{"formula": "Pt₂NiCo", "sg": "Pmmm, No. 47", "case": "(4+4) SL", "xc": "GGA-PBEsol", "mean distance from Co to its 12 nearest neighbours [Å]": 2.631}